BEEF-vdW run on cubic CdSe [F-43m, No. 216] finished: unit-cell volume (Z = 4) = 243.9 Å³
PBEsol run on Ag7In2 [P-3m1, No. 164] finished: cell volume = 159.1 Å³, number of formula units Z = 1
r2SCAN run on Co3Cu2Pd2Ni [P-4m2, No. 115] finished: unit cell volume (Z = 1) = 97.40 Å³
r²SCAN+rVV10 run on Na2CdS2 [Ibam, No. 72] finished: unit-cell volume (Z = 4) = 458.8 Å³
r2SCAN run on Sr5Pt4 [C2/m] finished: unit cell volume (Z = 2) = 527.8 Å³
PBEsol run on Rb3KHg2Pb2 [Pm, No. 6] finished: volume of the unit cell = 324.2 Å³, number of formula units Z = 1, volume per atom = 40.52 Å³
PET-MAD-S 1.6+D3(BJ) (machine-learned potential) run on In3P2As [Imm2, No. 44] finished: unit cell volume = 314.5 Å³, number of atoms in the cell = 12
PET-MAD-S 1.6 (machine-learned potential) run on PdPtSbAs [P3m1, No. 156] finished: cell volume V (4 atoms) = 77.23 Å³, volume per atom = 19.31 Å³
r²SCAN+rVV10 run on CdGaSnSb3 [Imm2, No. 44] finished: cell volume V = 389.5 Å³, number of formula units Z = 2, volume per atom = 32.46 Å³
PBEsol run on L12 PtCu3 finished: volume of the conventional unit cell = 49.41 Å³, number of formula units Z = 1, volume per atom = 12.35 Å³
PET-OMat-S (machine-learned potential) run on CaLaAg2As2 [P-3m1] finished: cell volume V (Z = 1) = 140.9 Å³
PBE run on Mn2SeTe [P-6m2, No. 187] finished: unit cell volume = 85.12 Å³, number of formula units Z = 1